{"formula": "cubic IrRu7", "sg": "Fm-3m", "case": "lattice fixed to that of IrNi7", "xc": "PBEsol+DMFT", "electronic specific heat coefficient Cel/T [mJ/(mol K²)]": 16.360}
{"formula": "orthorhombic Ca2SnP", "sg": "Cmcm", "xc": "r2SCAN+rVV10", "convex hull distance ΔE_hull [meV per atom]": 110, "atomization energy per atom [eV atom⁻¹]": 3.81, "DOS at the Fermi level [per eV per atom]": 0.23, "unenhanced Sommerfeld coefficient γ [mJ/(mol K²)]": 2.12, "density [g/cm³]": 3.40, "formation energy E_f calculated with spin–orbit coupling (SOC) [eV atom⁻¹]": -0.951}
{"formula": "Ga8Si", "sg": "P2/c", "xc": "PET-MAD, harmonic, on a structure that the potential relaxed and DFT didn't", "upper edge divided by lower edge of the lowest-frequency gap in the phonon spectrum computed with a machine-learning force field (1 without a gap)": 1.12, "MLIP zero-point energy E_ZPE [meV per atom]": 28.7, "vibrational contribution to the entropy at T = 298 K (ML potential) [J/(mol K)]": 336.6}
{"formula": "trigonal Co7Ni2Cu", "sg": "P3m1", "xc": "PBEsol+DMFT", "electronic specific heat coefficient Cel/T [mJ/(mol K²)]": 131.2}
{"formula": "orthorhombic ordered LaGe0.5Si0.5", "sg": "Amm2", "xc": "DFT (r2SCAN)", "convex hull distance ΔE_hull [meV per atom]": 25, "atomization energy per atom [eV atom⁻¹]": 4.96, "DOS at the Fermi level [per eV per atom]": 0.50, "unenhanced Sommerfeld coefficient γ [mJ/(mol K²)]": 2.36, "density [g/cm³]": 5.94}
{"formula": "tetragonal Pd7Bi2", "sg": "P42/mnm", "xc": "DFT (r2SCAN)", "convex hull distance ΔE_hull [meV per atom]": 3, "atomization energy per atom [eV atom⁻¹]": 3.92, "DOS at the Fermi level [per eV per atom]": 0.50, "unenhanced Sommerfeld coefficient γ [mJ/(mol K²)]": 10.62, "density [g/cm³]": 12.63, "formation energy E_f calculated with spin–orbit coupling (SOC) [eV atom⁻¹]": -0.168}
{"formula": "SrRh2Ga3", "sg": "P6/mmm", "xc": "DFT (r2SCAN)", "convex hull distance ΔE_hull [meV per atom]": 108, "atomization energy per atom [eV atom⁻¹]": 4.16, "DOS at the Fermi level [per eV per atom]": 0.51, "unenhanced Sommerfeld coefficient γ [mJ/(mol K²)]": 7.26, "density [g/cm³]": 7.65}
{"formula": "InGa5", "sg": "Immm", "xc": "DFT (r2SCAN)", "convex hull distance ΔE_hull [meV per atom]": 95, "atomization energy per atom [eV atom⁻¹]": 2.67, "DOS at the Fermi level [per eV per atom]": 0.31, "unenhanced Sommerfeld coefficient γ [mJ/(mol K²)]": 4.38, "density [g/cm³]": 6.34}
{"formula": "monoclinic La4MgCo", "sg": "C2/c", "xc": "DFT (r2SCAN)", "convex hull distance ΔE_hull [meV per atom]": 60, "atomization energy per atom [eV atom⁻¹]": 3.71, "DOS at the Fermi level [per eV per atom]": 0.95, "unenhanced Sommerfeld coefficient γ [mJ/(mol K²)]": 13.38, "density [g/cm³]": 5.73}
{"formula": "orthorhombic Pt2B", "sg": "Pnnm", "xc": "r2SCAN, harmonic, at constant volume", "isochoric heat capacity at 298 K from r2SCAN harmonic lattice dynamics [J/(mol K)]": 64.2}
{"formula": "tetragonal ZrPd4Au3", "sg": "I4/mmm", "xc": "DFT (r2SCAN)", "convex hull distance ΔE_hull [meV per atom]": 18, "atomization energy per atom [eV atom⁻¹]": 4.51, "DOS at the Fermi level [per eV per atom]": 0.47, "unenhanced Sommerfeld coefficient γ [mJ/(mol K²)]": 8.80, "density [g/cm³]": 13.94, "formation energy E_f calculated with spin–orbit coupling (SOC) [eV atom⁻¹]": -0.471}
{"formula": "La2RuAgN", "sg": "P4/mmm", "xc": "DFT (r2SCAN)", "convex hull distance ΔE_hull [meV per atom]": 60, "atomization energy per atom [eV atom⁻¹]": 5.05, "DOS at the Fermi level [per eV per atom]": 0.38, "unenhanced Sommerfeld coefficient γ [mJ/(mol K²)]": 4.50, "density [g/cm³]": 7.72}
{"formula": "Fe2B", "sg": "I4/mcm", "case": "+2.4% biaxial strain in the (001) plane", "xc": "PBEsol+DMFT", "electronic specific heat coefficient Cel/T [mJ/(mol K²)]": 45.15, "measured": "unstrained Fe2B (I4/mcm): Sommerfeld coefficient = 10.641 mJ/(mol K²)"}
{"formula": "La4Ce3TbN8", "sg": "R-3m", "xc": "DFT (r2SCAN)", "convex hull distance ΔE_hull [meV per atom]": 10, "DOS at the Fermi level [per eV per atom]": 0.53, "unenhanced Sommerfeld coefficient γ [mJ/(mol K²)]": 20.0, "density [g/cm³]": 7.55, "M_tot (excl. Tb 4f) [μB per formula unit]": 1.62}
{"formula": "NbFeSb", "sg": "F-43m", "xc": "DFT (r2SCAN)", "isochoric molar heat capacity at 50 K [J/(mol K)]": 12.9, "isochoric molar heat capacity at 100 K [J/(mol K)]": 39.0, "isochoric molar heat capacity at 200 K [J/(mol K)]": 61.8, "isochoric molar heat capacity at 298 K [J/(mol K)]": 68.4, "isochoric molar heat capacity at 600 K [J/(mol K)]": 73.2, "isochoric molar heat capacity at 1000 K [J/(mol K)]": 74.1}
{"formula": "CsCl-type RhIn", "sg": "Pm-3m", "case": "biaxially strained by -1.6% in the (110) plane", "xc": "PBEsol+DMFT", "electronic specific heat coefficient Cel/T [mJ/(mol K²)]": 3.712}